Calculated properties

* chalcostibite CuS2Sb, positive charge carriers (holes): r2SCAN + spin-orbit coupling (remark: The undoped crystal's own electrons and holes change the coefficient by 10 μV/K or more up to 10¹⁹ per cm³ at 900 K, and the second set's often at heavier doping and lower temperature too. Those values, of which some even have their sign reversed, hang on the gap, and on giving electrons and holes the same relaxation time. r2SCAN usually makes a gap too narrow) largest ratio of power factor to scattering time at 300 K 14 ×10¹⁰ W/(m K² s), largest ratio of power factor to scattering time at 600 K 36 ×10¹⁰ W/(m K² s), largest ratio of power factor to scattering time at 900 K 54 ×10¹⁰ W/(m K² s)
* AlSiTe3 (P-31m), holes: HSE06 + spin-orbit coupling maximum power factor divided by relaxation time at 300 K with a Seebeck coefficient magnitude of at least 100 μV/K 16 ×10¹⁰ W/(m K² s)
* Au2O3 (Fdd2), free carriers (electrons): r2SCAN + spin-orbit coupling (remark: The undoped crystal's own electrons and holes change the coefficient by 10 μV/K or more up to 10¹⁸ per cm³ at 900 K, and the second set's often at heavier doping and lower temperature too. Those values hang on the gap, and on giving electrons and holes the same relaxation time. r2SCAN usually makes a gap too narrow. HSE06 gives these bands a gap of 2.47 eV) largest ratio of power factor to scattering time at 300 K 11 ×10¹⁰ W/(m K² s), largest ratio of power factor to scattering time at 600 K 29 ×10¹⁰ W/(m K² s), largest ratio of power factor to scattering time at 900 K 39 ×10¹⁰ W/(m K² s)
* Cl4OW (I4), free carriers (electrons): HSE06 + spin-orbit coupling largest ratio of power factor to scattering time at 300 K 6.2 ×10¹⁰ W/(m K² s), largest ratio of power factor to scattering time at 600 K 11 ×10¹⁰ W/(m K² s), largest ratio of power factor to scattering time at 900 K 12 ×10¹⁰ W/(m K² s)
* monoclinic O7P2Si, free carriers (electrons): HSE06 + spin-orbit coupling largest ratio of power factor to scattering time at 300 K 3.0 ×10¹⁰ W/(m K² s), largest ratio of power factor to scattering time at 600 K 8.8 ×10¹⁰ W/(m K² s), largest ratio of power factor to scattering time at 900 K 15 ×10¹⁰ W/(m K² s)
* BaGa2O3S (Imm2), positive charge carriers (holes): r2SCAN + spin-orbit coupling (remark: The holes are so heavy that they may hop rather than move in bands, which the calculation assumes) largest ratio of power factor to scattering time at 300 K 8.6 ×10¹⁰ W/(m K² s), largest ratio of power factor to scattering time at 600 K 6.7 ×10¹⁰ W/(m K² s), largest ratio of power factor to scattering time at 900 K 7.8 ×10¹⁰ W/(m K² s)
* Ca2AsI (R-3m), holes: r2SCAN + spin-orbit coupling maximum power factor divided by relaxation time at 300 K with a Seebeck coefficient magnitude of at least 100 μV/K 4.7 ×10¹⁰ W/(m K² s)
* Cd2OS (Cmc21), positive charge carriers (holes): HSE06 + spin-orbit coupling largest ratio of power factor to scattering time at 300 K 28 ×10¹⁰ W/(m K² s), largest ratio of power factor to scattering time at 600 K 56 ×10¹⁰ W/(m K² s), largest ratio of power factor to scattering time at 900 K 74 ×10¹⁰ W/(m K² s)
* 4H-Ge (P63/mmc), holes: r2SCAN + spin-orbit coupling (remark: The undoped crystal's own electrons and holes change the coefficient by 10 μV/K or more up to 10¹⁸ per cm³ at 300 K, up to 10¹⁹ at 600 K and up to 10²⁰ at 900 K, and the second set's often at heavier doping and lower temperature too. Those values, of which some even have their sign reversed, hang on the gap, and on giving electrons and holes the same relaxation time. r2SCAN usually makes a gap too narrow) maximum power factor divided by relaxation time at 300 K with a Seebeck coefficient magnitude of at least 100 μV/K 3.1 ×10¹⁰ W/(m K² s), maximum power factor divided by relaxation time at 600 K with a Seebeck coefficient magnitude of at least 100 μV/K 12 ×10¹⁰ W/(m K² s)
* BiNbO4 (C2/c), free carriers (electrons): HSE06 + spin-orbit coupling largest ratio of power factor to scattering time at 300 K 15 ×10¹⁰ W/(m K² s), largest ratio of power factor to scattering time at 600 K 33 ×10¹⁰ W/(m K² s), largest ratio of power factor to scattering time at 900 K 44 ×10¹⁰ W/(m K² s)
* TiP-type AsHf (P63/mmc), free carriers (electrons): HSE06 + spin-orbit coupling largest ratio of power factor to scattering time at 300 K 7.1 ×10¹⁰ W/(m K² s), largest ratio of power factor to scattering time at 600 K 22 ×10¹⁰ W/(m K² s), largest ratio of power factor to scattering time at 900 K 33 ×10¹⁰ W/(m K² s)
* F3Y (Cmcm), positive charge carriers (holes): HSE06 + spin-orbit coupling largest ratio of power factor to scattering time at 300 K 19 ×10¹⁰ W/(m K² s), largest ratio of power factor to scattering time at 600 K 26 ×10¹⁰ W/(m K² s), largest ratio of power factor to scattering time at 900 K 27 ×10¹⁰ W/(m K² s)
* F2Hg3S2 (I213), free carriers (electrons): HSE06 + spin-orbit coupling largest ratio of power factor to scattering time at 300 K 2.4 ×10¹⁰ W/(m K² s), largest ratio of power factor to scattering time at 600 K 6.6 ×10¹⁰ W/(m K² s), largest ratio of power factor to scattering time at 900 K 12 ×10¹⁰ W/(m K² s)
* Y2CH2 (P-3m1), electrons: HSE06 + spin-orbit coupling largest ratio of power factor to scattering time at 300 K 7.2 ×10¹⁰ W/(m K² s), largest ratio of power factor to scattering time at 600 K 26 ×10¹⁰ W/(m K² s), largest ratio of power factor to scattering time at 900 K 47 ×10¹⁰ W/(m K² s)
* chalcopyrite-type LiN2P, positive charge carriers (holes): HSE06 + spin-orbit coupling largest ratio of power factor to scattering time at 300 K 20 ×10¹⁰ W/(m K² s), largest ratio of power factor to scattering time at 600 K 55 ×10¹⁰ W/(m K² s), largest ratio of power factor to scattering time at 900 K 73 ×10¹⁰ W/(m K² s)
* Ag2CdS2Se2Sn (Fmm2), positive charge carriers (holes): HSE06 + spin-orbit coupling largest ratio of power factor to scattering time at 300 K 14 ×10¹⁰ W/(m K² s), largest ratio of power factor to scattering time at 600 K 36 ×10¹⁰ W/(m K² s), largest ratio of power factor to scattering time at 900 K 58 ×10¹⁰ W/(m K² s)
* double perovskite Ba2NaO6Re, positive charge carriers (holes): HSE06 + spin-orbit coupling largest ratio of power factor to scattering time at 300 K 35 ×10¹⁰ W/(m K² s), largest ratio of power factor to scattering time at 600 K 53 ×10¹⁰ W/(m K² s), largest ratio of power factor to scattering time at 900 K 56 ×10¹⁰ W/(m K² s)
* Ba4SSeTe2 (P2/m), positive charge carriers (holes): r2SCAN + spin-orbit coupling largest ratio of power factor to scattering time at 300 K 5.0 ×10¹⁰ W/(m K² s), largest ratio of power factor to scattering time at 600 K 17 ×10¹⁰ W/(m K² s), largest ratio of power factor to scattering time at 900 K 28 ×10¹⁰ W/(m K² s)
* MgB12C2 (C2/c), holes: r2SCAN + spin-orbit coupling maximum power factor divided by relaxation time at 300 K with a Seebeck coefficient magnitude of at least 100 μV/K 20 ×10¹⁰ W/(m K² s)
* ordered Hf0.5Ti0.5O2 (Cmmm), positive charge carriers (holes): r2SCAN + spin-orbit coupling largest ratio of power factor to scattering time at 300 K 5.9 ×10¹⁰ W/(m K² s), largest ratio of power factor to scattering time at 600 K 16 ×10¹⁰ W/(m K² s), largest ratio of power factor to scattering time at 900 K 31 ×10¹⁰ W/(m K² s)
* MgZnGe2O6 (C2/c), electrons: HSE06 + spin-orbit coupling largest ratio of power factor to scattering time at 300 K 2.4 ×10¹⁰ W/(m K² s), largest ratio of power factor to scattering time at 600 K 6.7 ×10¹⁰ W/(m K² s), largest ratio of power factor to scattering time at 900 K 12 ×10¹⁰ W/(m K² s)
* AsBO3Sr3 (P63/mmc), positive charge carriers (holes): r2SCAN + spin-orbit coupling largest ratio of power factor to scattering time at 300 K 28 ×10¹⁰ W/(m K² s), largest ratio of power factor to scattering time at 600 K 37 ×10¹⁰ W/(m K² s)
* NbIrSn (F-43m), electrons: r2SCAN + spin-orbit coupling (remark: The undoped crystal's own electrons and holes change the coefficient by 10 μV/K or more up to 10¹⁸ per cm³ at 900 K, and the second set's often at heavier doping and lower temperature too. Those values hang on the gap, and on giving electrons and holes the same relaxation time. HSE06 gives these bands a gap of 1.24 eV) largest ratio of power factor to scattering time at 300 K 7.4 ×10¹⁰ W/(m K² s), largest ratio of power factor to scattering time at 600 K 20 ×10¹⁰ W/(m K² s), largest ratio of power factor to scattering time at 900 K 42 ×10¹⁰ W/(m K² s)
* ordered Hg0.5Cd0.5Te (R3m), positive charge carriers (holes): HSE06 + spin-orbit coupling largest ratio of power factor to scattering time at 300 K 5.0 ×10¹⁰ W/(m K² s), largest ratio of power factor to scattering time at 600 K 14 ×10¹⁰ W/(m K² s), largest ratio of power factor to scattering time at 900 K 26 ×10¹⁰ W/(m K² s)